DFT results

* beta-lithium metagallate: PBEsol unit cell volume 173.0 Å³, number of formula units Z 4
* Mg₄PtCu [I422]: HSE06 unit cell volume (Z = 2) 221.3 Å³, volume per atom 18.44 Å³
* Ba₂ZrNbO₆ [Fm3̄m]: BEEF-vdW unit cell volume 586.5 Å³, number of atoms in the cell 40
* Mg₂HfZrO₆ [I4/m]: PBE unit cell volume 251.0 Å³, number of formula units Z 2, volume per atom 12.55 Å³
* NaAgB₂Se₄ [I422]: PET-OMAD-S (machine-learned potential) unit cell volume 290.2 Å³, number of formula units Z 2
* BiSbS₄ [P1̄]: PET-OMAD-S+D3(BJ) (machine-learned potential) unit cell volume 256.6 Å³, number of formula units Z 2
* C12H12N2O4 [Cc]: r2SCAN+rVV10 unit cell volume 1086 Å³, number of atoms in the cell 120, volume per atom 9.050 Å³
* Ga₂AlP₃ [P3m1]: GFN1-xTB (tight binding) unit cell volume 132.7 Å³, number of formula units Z 1
* NbVW [I4mm]: HSE06 unit cell volume 93.11 Å³, number of atoms in the cell 6
* Hf₂RhCu [P4/mmm]: PET-OMAD-S (machine-learned potential) unit cell volume (Z = 1) 66.63 Å³, volume per atom 16.66 Å³
* RbAg₃Cl₄ [Pm3̄m]: PET-OMAD-S (machine-learned potential) unit cell volume (8 atoms) 187.8 Å³
* CdAuAlO₄ [R3m]: SevenNet-l3i5 (machine-learned potential) unit cell volume (hexagonal axes) 268.9 Å³, number of atoms in the cell 21, volume per atom 12.80 Å³